We ran GGA-PBEsol on Fe3N8 (R-3m) (spins up-up-down) and found that its net magnetization is 0.1 μ_B/atom. We ran r²SCAN on monoclinic Cr<sub>2</sub>Mn<sub>5</sub>N<sub>2</sub> (C2/m, no. 12) and found that its net magnetization is 0.0 μ_B/atom. We ran r²SCAN on cubic Laves phase GdAl<sub>2</sub> and found that its net magnetization is 2.5 μ_B/atom. Experiment gives GdAl2 (Fd-3m) a saturation moment per atom of 2.37 μB (printed per Gd atom). When MnPtSe2S2 (P2/m) (4 + 4 superlattice) is calculated with HSE, the net magnetization is 0.5 μ_B/atom. We ran r2SCAN+U+rVV10 on Rb2VI5Br (Fmm2) and found that its net magnetization is 0.0 μ_B/atom. When B3AsSe2 (R3m) is calculated with optB88-vdW, the net magnetization is 0.0 μ_B/atom. We ran HSE on α-Gd<sub>2</sub>S<sub>3</sub> and found that its net magnetization is 0.0 μ_B/atom. When AuNi5 (C2/m) (at 16 GPa) is calculated with GGA-PBEsol, the net magnetization is 0.5 μ_B/atom.